Computed values

| Formula | Space group | Theory | Remark | Result |
|---|---|---|---|---|
| Mg2Zn3CdSe4Te2 | P1 | PBEsol | - | volume of the unit cell 317.2 Å³; number of formula units Z 1 |
| RbCdInBr6 | P312 | PBEsol | - | unit cell volume 324.7 Å³; number of atoms in the cell 9 |
| Pd2Ge3 | Pnma | PET-OMat-S (machine-learned potential) | - | unit cell volume 356.5 Å³; number of atoms in the cell 20 |
| Tb2GeNbN5 | Cmc21 | r²SCAN | - | unit cell volume 437.4 Å³; number of atoms in the cell 36; volume per atom 12.15 Å³ |
| YLa2Mg | P4/mmm | LDA | - | cell volume V (Z = 1) 123.7 Å³ |
| AgScBaTeSe2 | Cmc21 | PBEsol | - | volume of the conventional unit cell 623.3 Å³; number of atoms in the cell 24 |
| RbAsS6 | Pmn21 | r²SCAN+rVV10 | - | unit cell volume 439.5 Å³; number of atoms in the cell 16 |
| Pt6GeSi2 | Fmmm | PET-OMAD-S (machine-learned potential) | - | conventional cell volume 562.9 Å³; number of formula units Z 4 |
| calcium difluoride | P42/mnm | PBE+U | - | cell volume V 98.01 Å³; number of atoms in the cell 6 |
| Zn5Zr2Se4Cl10 | P2 | HSE06+D3 | - | cell volume V (Z = 2) 1022 Å³ |
| HfCdN2 | P3m1 | r²SCAN | - | unit cell volume (Z = 1) 54.56 Å³ |
| Nb6VTi | P4/mmm | r²SCAN | - | volume of the unit cell (8 atoms) 138.6 Å³ |
| AuP2I | Pmma | PBE | - | volume of the unit cell 207.6 Å³; number of formula units Z 2 |
| Ag6BaSb2 | P4/mmm | r²SCAN | - | unit-cell volume 211.7 Å³; number of formula units Z 1; volume per atom 23.52 Å³ |
| AlNiAu2 | P4mm | r²SCAN | - | unit cell volume (Z = 1) 58.84 Å³ |
| CaBaAsBr | R-3m | LDA | - | unit cell volume (hexagonal axes, Z = 6) 768.4 Å³ |
| NbAuSn2 | I4/mmm | r²SCAN | - | unit cell volume 160.9 Å³; number of formula units Z 2 |
| TiGeSi | Pmc21 | PBEsol | - | unit cell volume (12 atoms) 180.8 Å³ |
| Zr2LaNaO6 | I-42m | BLYP | - | cell volume (Z = 2) 285.6 Å³ |
| TaNb2VO8 | Imm2 | PBEsol | not the ground state; doubtful | unit cell volume 270.9 Å³; number of formula units Z 2; volume per atom 11.29 Å³ |
| AgCuNi12Zn2 | Cmmm | PBEsol | - | unit cell volume 355.3 Å³; number of atoms in the cell 32 |
| Sc4YN5 | I4/mmm | r²SCAN | - | volume of the unit cell 242.2 Å³; number of formula units Z 2 |
| Ti3CN2 | Cmmm | PBEsol | - | cell volume (24 atoms) 227.7 Å³ |
| Al3Mg5 | C2 | LDA | - | cell volume V 307.8 Å³; number of atoms in the cell 16; volume per atom 19.23 Å³ |